Mo2GaC MAX phase (P63/mmc) by PBEsol+DMFT -> linear specific heat coefficient γ 5.812 mJ/(mol K²)
Y3Ni2PdIn3 (P-62m) by r²SCAN -> E above hull 26 meV/atom, energy of cohesion 4.31 eV atom⁻¹, DOS at the Fermi level 0.80 per eV per atom, γ_bare 17.01 mJ/(mol K²), crystallographic density Dx 7.44 g/cm^3
Mg4ZnIn4 (I4/mmm) by r²SCAN -> E above hull 71 meV/atom, energy of cohesion 2.05 eV atom⁻¹, DOS at the Fermi level 0.39 per eV per atom, γ_bare 8.37 mJ/(mol K²), crystallographic density Dx 5.19 g/cm^3
NaMnF4 (P21/c) by r2SCAN+U -> entropy of lattice vibrations at 50 K 11.4 J/(mol K), entropy of lattice vibrations at 100 K 40.8 J/(mol K), entropy of lattice vibrations at 200 K 100.2 J/(mol K), entropy of lattice vibrations at 298 K 147.0 J/(mol K), entropy of lattice vibrations at 600 K 242.4 J/(mol K), entropy of lattice vibrations at 1000 K 316.2 J/(mol K)
LaPt5Sb (R-3) by r²SCAN -> E above hull 8 meV/atom, energy of cohesion 5.77 eV atom⁻¹, DOS at the Fermi level 0.41 per eV per atom, γ_bare 6.79 mJ/(mol K²), crystallographic density Dx 15.57 g/cm^3, ΔEf with SOC -0.749 eV atom⁻¹
CsCr(PO4)2 (P-3) by r2SCAN+U -> E above hull 100 meV/atom, DOS at the Fermi level 0.24 per eV per atom, γ_bare 6.7 mJ/(mol K²), crystallographic density Dx 3.42 g/cm^3
La3Ir2Si2 (Cmcm) by r²SCAN -> E above hull 26 meV/atom, energy of cohesion 6.01 eV atom⁻¹, DOS at the Fermi level 0.61 per eV per atom, γ_bare 10.08 mJ/(mol K²), crystallographic density Dx 9.09 g/cm^3, ΔEf with SOC -0.952 eV atom⁻¹
non-crystalline Fe-Co-B-C (21 at.% Co, 17 at.% B and 5 at.% C, balance Fe) by r²SCAN (remark: a learned potential made the glass) -> vibrational entropy at 300 K 3.03 k_B per atom, zero-point energy per atom 49.5 meV/atom
glassy Si-C-O (23 at.% C and 6 at.% O, balance Si, ρ = 2.424 g/cm³) by r2SCAN+rVV10 (remark: a learned potential made the glass) -> vibrational entropy at 300 K 1.88 k_B per atom, zero-point energy per atom 79.2 meV/atom
CuAu5Al4 (Immm) by r²SCAN -> E above hull 79 meV/atom, energy of cohesion 3.81 eV atom⁻¹, DOS at the Fermi level 0.23 per eV per atom, γ_bare 5.4 mJ/(mol K²), crystallographic density Dx 11.51 g/cm^3, ΔEf with SOC -0.296 eV atom⁻¹
Zr7N6Cl2 (P-3m1) by r2SCAN+rVV10, harmonic, at constant volume -> isochoric heat capacity at 298 K from r2SCAN harmonic lattice dynamics 306 J/(mol K)
Rb2BaAcF8 (I-4m2) by r²SCAN -> E above hull 81 meV/atom, energy of cohesion 4.67 eV atom⁻¹, DOS at the Fermi level 1.17 per eV per atom, γ_bare 33.1 mJ/(mol K²), crystallographic density Dx 4.63 g/cm^3, ΔEf with SOC -3.495 eV atom⁻¹
La5Sn2Si2 (Cmce) by r²SCAN -> E above hull 37 meV/atom, energy of cohesion 4.77 eV atom⁻¹, DOS at the Fermi level 0.34 per eV per atom, γ_bare 7.20 mJ/(mol K²), crystallographic density Dx 5.88 g/cm^3, ΔEf with SOC -0.826 eV atom⁻¹
Ba6SrCa5 (C2/m) by r²SCAN -> E above hull 48 meV/atom, energy of cohesion 2.00 eV atom⁻¹, DOS at the Fermi level 0.89 per eV per atom, γ_bare 25.1 mJ/(mol K²), crystallographic density Dx 2.77 g/cm^3
Nb6CP2 (P21/c) by r²SCAN -> E above hull 80 meV/atom, energy of cohesion 6.62 eV atom⁻¹, DOS at the Fermi level 0.52 per eV per atom, γ_bare 11.07 mJ/(mol K²), crystallographic density Dx 7.57 g/cm^3
GdCuO3 (R-3c) by PBEsol+DMFT -> linear specific heat coefficient γ 4.005 mJ/(mol K²)